First-principles data

| compound | space group | theory | VB1–VB2 splitting [eV] |
|---|---|---|---|
| KInSbH | R3m | r2SCAN+rVV10 | 0.00 |
| CsLi(NH2)2 | P6222, No. 180 | DFT (r2SCAN) | 0.01 |
| HgO | P3221 | r2SCAN+rVV10 | 0.22 |
| C15H14N2OSe | P-1 | r2SCAN+rVV10 | 0.05 |
| Cs2In6Ge3Te14 | P-3m1, No. 164 | r2SCAN+rVV10 | 0.46 |
| KNaSO4 | P3m1, No. 156 | DFT (r2SCAN) | 0.00 |
| Rb2Li3Br5 | C2/m | r2SCAN+rVV10 | 0.10 |
| C24H24N10O8Zn | P-1, No. 2 | r2SCAN+rVV10 | 0.00 |
| C14H9F3N4O | P-1 | r2SCAN+rVV10 | 0.16 |
| BaGeF6 | Fm-3m, No. 225 | DFT (r2SCAN) | 0.00 |
| K2SbB3O8 | P21/c, No. 14 | DFT (r2SCAN) | 0.00 |
| CaGaF5 | P212121 | DFT (r2SCAN) | 0.00 |
| cesium zinc oxide Cs2Zn2O3 | C2/m, No. 12 | DFT (r2SCAN) | 0.00 |
| RhSiTe | P21/c, No. 14 | DFT (r2SCAN) | 0.00 |
| holmium mercury oxide Ho2HgO4 | C2/m, No. 12 | DFT (r2SCAN) | 0.03 |
| Cs-Na-Zn-Sn compound Cs3NaZn2Sn2 | Pm, No. 6 | DFT (r2SCAN) | 0.48 |